Calculated properties

AlRuGa (Cmcm) by HSEsol => volume of the unit cell (Z = 4) 161.5 Å³
MoSiC2 (P3m1) by DFT-PBE => cell volume 93.32 Å³, number of formula units Z 2
Sr2TiPbO6 (C2/m) by MACE-MPA-0 (machine-learned potential) => cell volume (20 atoms) 274.4 Å³, volume per atom 13.72 Å³
K₂AgI₃ (P-3m1) by DFT-PBEsol => volume of the conventional unit cell (6 atoms) 218.3 Å³